Computed values

Ba2Mg4Zn3Ga (#115) by DFT-r2SCAN => Ba 5p orbital occupancy per atom 6.0, EF-referenced center of mass of the occupied Ba 5p partial DOS -13.75 eV, Zn 3d orbital occupancy per atom 10, EF-referenced center of mass of the occupied Zn 3d partial DOS -7.28 eV, Ga 4s orbital occupancy per atom 1.7, EF-referenced center of mass of the occupied Ga 4s partial DOS -5.82 eV
SrIn2P2 (P21/m) by r2SCAN+rVV10 => In 5s orbital occupancy per atom 1.1, DOS-weighted average of E − E_VBM over occupied In 5s states -6.06 eV, In 5p orbital occupancy per atom 1.8, P 3p orbital occupancy per atom 4.2, DOS-weighted average of E − E_VBM over occupied P 3p states -2.79 eV
Sc5IrZn4 (P4/mmm) by DFT-r2SCAN => Sc 3d orbital occupancy per atom 2.1, EF-referenced center of mass of the occupied Sc 3d partial DOS -1.88 eV, Ir 5d orbital occupancy per atom 8.2, EF-referenced center of mass of the occupied Ir 5d partial DOS -3.15 eV, Zn 3d orbital occupancy per atom 9.9, EF-referenced center of mass of the occupied Zn 3d partial DOS -7.25 eV
Zr2V3Si4 (#14) by DFT-r2SCAN => Zr 4d orbital occupancy per atom 3.3, EF-referenced center of mass of the occupied Zr 4d partial DOS -2.80 eV, V 3d orbital occupancy per atom 4.1, EF-referenced center of mass of the occupied V 3d partial DOS -2.07 eV, Si 3p orbital occupancy per atom 3.0, EF-referenced center of mass of the occupied Si 3p partial DOS -3.76 eV